With r2SCAN+rVV10, we obtain for Ag(111) (Fm-3m) grown on LaBO3(101) (Pnma), fit 3 a minimum distance across the interface d_min of 2.42 Å and an interfacial dipole shift of 1.06 eV. With r2SCAN+rVV10, we obtain for NiSi2(110) (Fm-3m) grown on Bi2SiO5(100) (Cmc21) a minimum distance across the interface d_min of 1.65 Å. Calculations on YGe3(010) (Cmcm) grown on LaAsTe(001) (Pnma) with r2SCAN+rVV10 yield a minimum distance across the interface d_min of 2.89 Å and an interfacial dipole shift of -1.06 eV. Calculations on P6/mmm MgB2(10-10) on Fm-3m ThO2(111), fit 2 with r2SCAN+rVV10 yield a minimum distance across the interface d_min of 1.50 Å and an interfacial dipole shift of 1.85 eV.